When the (112̄0) facet of NiCu₅ intermetallic [P3̄m1] (t_film = 7.5 Å) is calculated with HSE12s (remark: doubtful), the work function is 4.3 eV. When scandium zirconium nitride (Sc₂Zr₇N₁₀) [R3̄m] is calculated with DFT-r2SCAN, the net magnetic moment is 0.0 μB per atom. When titanium rhodium arsenide (Ti₆RhAs₂) [P6̄2m] is calculated with DFT-r2SCAN, the permittivity at 633 nm (ε1) is -3.4 and the permittivity at 633 nm (ε2) is 25. We ran r2SCAN+U+rVV10 shifted to the HSE06 gap on magnesium nickel fluoride (MgNi₃F₈) [R3̄m] and found that its refractive index at long wavelengths is 1.52, its electronic permittivity is 2.30, its refractive index at 589 nm is 1.53, its birefringence at long wavelengths is 0.057, its birefringence at 589 nm is 0.060 and its Abbe number is 74.